Simulation summary

AlGa3P2Sb2 in C2, -3% equibiaxial strain in (100), other strain components zero
functional: DFT-PBEsol
frequency of the lowest Γ-point optical mode (negative values denote imaginary frequencies): 60.15 cm^-1

Na2LiCoH6 in Fm-3m
functional: PET-OMat-S (machine-learned potential)
frequency of the lowest Γ-point optical mode (negative values denote imaginary frequencies): 168.1 cm^-1

BaAg2Si2 in I4/mmm, keeping the BaAg2Ge2 lattice
functional: rev-vdW-DF2
frequency of the lowest Γ-point optical mode (negative values denote imaginary frequencies): 61.19 cm^-1

SrMn2Sb2 in P-3m1
functional: DFT-PBEsol
remark: not the ground state
frequency of the lowest Γ-point optical mode (negative values denote imaginary frequencies): 30.60 cm^-1

CuSc2O in R3m
functional: DFT (r2SCAN)
frequency of the lowest Γ-point optical mode (negative values denote imaginary frequencies): 146.2 cm^-1

TiMoGeC3 in P3m1, ε_biax = -0.8% in the (0001) plane
functional: PET-MAD-S 1.6 (machine-learned potential)
frequency of the lowest Γ-point optical mode (negative values denote imaginary frequencies): 50.70 cm^-1

CdZn7Se2Te6 in Pmm2, ε_biax = +1.6% in the (010) plane
functional: DFT-PBEsol
frequency of the lowest Γ-point optical mode (negative values denote imaginary frequencies): 31.58 cm^-1

MgMoSe4 in C2/c
functional: rVV10
frequency of the lowest Γ-point optical mode (negative values denote imaginary frequencies): -40.97 cm^-1

HfV4 in C2/m, keeping the HfNb4 lattice
functional: MACE-MPA-0 (machine-learned potential)
frequency of the lowest Γ-point optical mode (negative values denote imaginary frequencies): -41.93 cm^-1

Hf3TiSe5Te3 in P3m1, under an applied pressure of 4 GPa
functional: r²SCAN+rVV10
frequency of the lowest Γ-point optical mode (negative values denote imaginary frequencies): 22.04 cm^-1

C3H20N4S10 in Fmm2
functional: SevenNet-l3i5+D3(BJ) (machine-learned potential)
frequency of the lowest Γ-point optical mode (negative values denote imaginary frequencies): -27.68 cm^-1

MgV2S6 in C2/m, +1.5% biaxial strain in the (001) plane
functional: DFT-PBEsol
frequency of the lowest Γ-point optical mode (negative values denote imaginary frequencies): 76.29 cm^-1